cesium tetraperoxotantalate (Cs3Ta(O2)4) (I-42m)
functional: r²SCAN
phonon free energy F_ph(50 K): 55 meV atom⁻¹
phonon free energy F_ph(100 K): 50 meV atom⁻¹
phonon free energy F_ph(200 K): 31 meV atom⁻¹
phonon free energy F_ph(298 K): 4 meV atom⁻¹
phonon free energy F_ph(600 K): -117 meV atom⁻¹
phonon free energy F_ph(1000 K): -334 meV atom⁻¹

Ba3Pd3Zn (Cmcm)
functional: r²SCAN
L* (CIELAB colour): 73
CIE 1976 a* coordinate: 0.00
CIELAB b*: 3
C*_ab: 3

CaCr2P2 (calcium chromium phosphide) (I4/mmm), (101) facet, top layer P, then Cr
functional: r²SCAN
P surface-atom displacement along the outward normal, referenced to the slab center: -0.06 Å

C9H18N2O2 (P-1)
functional: r²SCAN+rVV10
calculated smallest direct band-gap energy E_g,dir: 4.68 eV

silica (SiO2) (C2221), [100]–[010] shear strain: +1.2%
functional: r²SCAN
lowest zone-center optical phonon frequency (negative if imaginary): 52.13 cm⁻¹
mean electronic dielectric constant ε_∞: 2.153
long-wavelength index of refraction (isotropic average): 1.467
measured: unstrained SiO2 (phase not stated): refractive index 1.55 (mean index); unstrained SiO2 (α-quartz, P3121): electronic permittivity 2.4

CaCdZn2S4 (calcium cadmium zinc sulfide) (Amm2), +0.75% [100] uniaxial strain
functional: r²SCANh
calculated band gap: 2.8 eV

La2Pd2SbAs (P-6m2)
functional: HSE
calculated band gap: 0.0 eV

TeSe5 (C2), P dopant on a Se site (P(Se)), 2b position, fractional coordinates 0, 0.95, 0.5, optimal growth conditions for forming the defect
functional: r²SCAN+rVV10 with HSE06 band edges
formation energy E_f of the defect with charge -1 for a Fermi level at the top of the valence band: 1.48 eV

Sc2Mn2FeCo3C2 (Fmmm)
functional: PBEsol+DMFT
largest persistent d-electron local moment in the paramagnet: 1.283 μB
max. d-shell μ_inst: 2.208 μB
quasiparticle mass enhancement 1/Z: 2.347

X2 phase YSO, Si self-interstitial (Si(i)), Δμ at the growth limit of lowest defect ΔH_f
functional: r²SCAN with HSE06 band edges
energy of defect formation with the Fermi level at the gap centre: 2.04 eV

NaAgCl3 (sodium silver chloride) (R-3c)
functional: r²SCAN
real dielectric function ε_1(633 nm): 0.79
ε_2 at 633 nm: 2.5

MgInBr2Cl (P4/mmm), +3% [110] uniaxial strain
functional: SevenNet-0 (machine-learned potential)
lowest zone-center optical phonon frequency (negative if imaginary): -51.53 cm⁻¹